Calculated properties

r²SCAN+rVV10 gives the B-terminated scandium diboride (0001)–CuAu(101) interface a work of interfacial separation per unit area of 3.35 J/m², a Wad (capped at 2γ_metal) of 2.81 J/m², a contact angle (CA) of 0 deg and a film–substrate separation of 1.89 Å.
r²SCAN+rVV10 gives TiIr3(100) (Pm-3m) on a strontium titanate (100) (Pm-3m) substrate (remark: this method failed a lab check: work of separation) an interface separation energy of 3.41 J/m².
r²SCAN+rVV10 gives SrAg5(11-21) (P6/mmm) on a lutetium oxide (100) (Ia-3) substrate (remark: this method failed a lab check: work of separation) an interface separation energy of 1.63 J/m².
r²SCAN+rVV10 predicts that niobium-germanium(111) (Pm-3n) on a Cu2CdSiS4(010) (Pmn2_1) substrate (remark: this method failed a lab check: work of separation) has an interface separation energy of 2.17 J/m².
r²SCAN+rVV10 gives silicon diselenide (100) (Ibam) on a silver indium oxide (11-20) (R-3m) substrate an interface separation energy of 0.310 J/m², a shortest film–substrate distance of 2.84 Å and an interface dipole potential of -0.325 eV.
r²SCAN+rVV10 predicts that potassium niobate (010) (Amm2) on a germanium(110) (Fd-3m) substrate has an interface separation energy of 0.995 J/m², a shortest film–substrate distance of 1.90 Å and an interface dipole potential of -0.797 eV.
r²SCAN+rVV10 predicts that holmium arsenide (100) (Fm-3m) on an YbIn(100) (Pm-3m) substrate has an interface separation energy of 1.37 J/m², a shortest film–substrate distance of 2.79 Å and a contact potential of 1.15 eV.
r²SCAN+rVV10 gives neodymium hexaboride (111) (Pm-3m) on a tungsten(111) (Im-3m) substrate an interface separation energy of 3.15 J/m², a shortest film–substrate distance of 2.05 Å and a contact potential of -0.234 eV.
r²SCAN+rVV10 predicts that chromia(01-12) (R-3c) on a zinc sulfide (110) (F-43m) substrate has an interface separation energy of 0.574 J/m², a shortest film–substrate distance of 2.05 Å and an interface dipole potential of -0.533 eV.
r²SCAN+rVV10 predicts that P63/mmc NbSe2(0001) on R-3m La2GeI2(0001) (remark: this method failed a lab check: work of separation) has an interface separation energy of 0.246 J/m².
r²SCAN+rVV10 predicts that yttrium disilicide (11-20) (P6/mmm) on a Ba2ZnAs2(010) (Ibam) substrate (remark: this method failed a lab check: work of separation) has an interface separation energy of 0.74 J/m².
r²SCAN+rVV10 gives Rb2PtC2(10-10) (P-3m1) on a cadmium sulfide (110) (F-43m) substrate an interface separation energy of 0.24 J/m², a shortest film–substrate distance of 3.21 Å and an interface dipole potential of -2.11 eV.